First-principles data

Crystal	Space group	Method	Remark	Result
SrMgSi	Pnma, No. 62	r²SCAN+rVV10	-	unit cell volume 301.4 Å³; number of atoms in the cell 12; volume per atom 25.12 Å³
Zr₃Ir₆Fe₂Co	C2/m, No. 12	DFT-HSE06	doubtful: the cell isn't fully relaxed	unit cell volume 370.2 Å³; number of formula units Z 2; volume per atom 15.43 Å³
K₂MgGeCl₆	R3̄, No. 148	DFT-HSE06	-	unit cell volume (hexagonal axes) 791.8 Å³; number of formula units Z 3
A15 Mo₃Ge	-	PET-OMat-S (machine-learned potential)	-	unit cell volume 121.7 Å³; number of formula units Z 2
CsAu₂P	Cmcm, No. 63	MACE-MPA-0 (machine-learned potential)	-	unit cell volume (16 atoms) 531.8 Å³
NbPd	P4/mmm, No. 123	PET-MAD-S 1.6 (machine-learned potential)	-	unit cell volume 32.24 Å³; number of atoms in the cell 2
CuCr₄O₁₂	C2, No. 5	r²SCAN+U	-	unit cell volume 466.5 Å³; number of atoms in the cell 34
2H-SiC	P63mc	PBE+D4	-	unit cell volume 41.04 Å³; number of formula units Z 2
Ti₂In	Cmcm, No. 63	PET-MAD-S 1.6 (machine-learned potential)	-	unit cell volume 220.1 Å³; number of formula units Z 4; volume per atom 18.34 Å³
BaTiH4	R-3m	DFT-r2SCAN	-	unit cell volume (hexagonal axes) 211.8 Å³; number of formula units Z 3
Hf₃Ti₃OsBi₂	P6̄2m, No. 189	DFT-r2SCAN	-	unit cell volume 183.9 Å³; number of formula units Z 1
GeB₂O₅	P1, No. 1	DFT-HSE06	-	unit cell volume (8 atoms) 127.2 Å³
DyHO₂	P2₁/m, No. 11	MACE-MPA-0 (machine-learned potential)	-	unit cell volume 90.58 Å³; number of formula units Z 2; volume per atom 11.32 Å³
NbCo2Al	P4/mmm	DFT-r2SCAN	-	unit cell volume 50.21 Å³; number of formula units Z 1; volume per atom 12.55 Å³
GeSi₇	P4̄3m, No. 215	optB88-vdW	-	unit cell volume (8 atoms) 166.3 Å³; volume per atom 20.79 Å³
CaFeMnGe₂	I4̄m2, No. 119	DFT-r2SCAN	-	unit cell volume (Z = 2) 179.6 Å³; volume per atom 17.96 Å³